First-principles data

Within Stillinger-Weber (force field), Hg5 S4 Te1 [I-4m2, #119] is found to have a K0 of 61 GPa. Within r2SCAN, HfZrPt intermetallic [Pnma, #62] is found to have a K0 of 142 GPa. niobium silver gallium carbide (Nb4AgGaC2) [P-6m2, #187] was studied in r2SCAN, where its K0 equals 177 GPa. molybdenum manganese phosphide (MoMnP2) [P63/mmc, #194] was studied in r2SCAN, where its K0 equals 148 GPa. Within PET-OMat-S (machine-learned potential), TaTi3Cu6Ga2 intermetallic [Cm, #8] is found to have a K0 of 125 GPa. Within r2SCAN, Ca2AgZn intermetallic [P21/m, #11] is found to have a K0 of 36 GPa. Within r²SCAN+rVV10, RbSm2CuSe4 [Cmcm] is found to have a K0 of 50 GPa. Within r²SCAN+U, Fe1 O12 P3 Sn1 Sr1 [R-3, #148] is found to have a K0 of 53 GPa.